Simulation summary

Heusler ZrNi$_2$In; HSE06; frequency of the lowest Γ-point optical mode (negative values denote imaginary frequencies) 78.96 cm^-1
ZrNi$_2$Si$_2$ (I4/mmm, tetragonal), -2.25% equibiaxial strain in (110); HSE06; frequency of the lowest Γ-point optical mode (negative values denote imaginary frequencies) 165.8 cm^-1